Simulation summary

With r²SCAN, we obtain for Sr2F5 [R3m] a cell volume V (hexagonal axes, 21 atoms) of 299.7 Å³.

With r²SCAN, we obtain for tetragonal Sc5Ga2Si [I4/mcm, No. 140] a cell volume V (Z = 4) of 649.3 Å³.

With r²SCAN, we obtain for rhombohedral HfTiSn2O6 [R-3, No. 148] a cell volume V (hexagonal axes) of 393.3 Å³, a number of atoms in the cell of 30 and a volume per atom of 13.11 Å³.

Calculations on AlGa3N4 [Cm] with LDA yield a cell volume V of 174.2 Å³, a number of atoms in the cell of 16 and a volume per atom of 10.89 Å³.

Calculations on tetragonal CaMgGe [P4/nmm, No. 129] with SevenNet-0 (machine-learned potential) yield a cell volume V (Z = 2) of 143.4 Å³.

Calculations on NdEuON [P4/mmm] with r²SCAN yield a cell volume V of 66.00 Å³ and a number of formula units Z of 1.

With r2SCAN+rVV10, we obtain for monoclinic neodymium diselenide [P21/c, No. 14] a cell volume V (Z = 4) of 297.0 Å³ and a volume per atom of 24.75 Å³.

Calculations on hexagonal Y3RuPb3Ge2 [P-62m, No. 189] with r2SCAN+SOC yield a cell volume V of 213.4 Å³, a number of formula units Z of 1 and a volume per atom of 23.71 Å³.

With PET-MAD-S 1.6 (machine-learned potential), we obtain for InAl5As2Sb4 [P3m1] a cell volume V of 338.4 Å³ and a number of atoms in the cell of 12.

With GGA-PBEsol, we obtain for Co4CN [Fdd2] a cell volume V (48 atoms) of 423.4 Å³.

Calculations on hexagonal Ca3PdAl3Ge2 [P-62m, No. 189] with SG4 yield a cell volume V (9 atoms) of 179.9 Å³.

With r²SCAN, we obtain for orthorhombic Fe3Co3Ni2 [Pmmm, No. 47] a cell volume V (8 atoms) of 90.00 Å³.

With MACE-MPA-0 (machine-learned potential), we obtain for orthorhombic Ta4CrMo [Amm2, No. 38] a cell volume V (Z = 2) of 199.8 Å³.

With GGA-PBEsol, we obtain for tetragonal ZrCuGe2 [P4/nmm, No. 129] a cell volume V (8 atoms) of 128.7 Å³ and a volume per atom of 16.09 Å³.

With r2SCAN+U, we obtain for monoclinic MgVSi2O6 [C2/c, No. 15] a cell volume V of 436.8 Å³ and a number of formula units Z of 4.

With GGA-PBE, we obtain for alpha-quartz germanium oxide [P3121, No. 152] a cell volume V of 129.6 Å³, a number of atoms in the cell of 9 and a volume per atom of 14.40 Å³.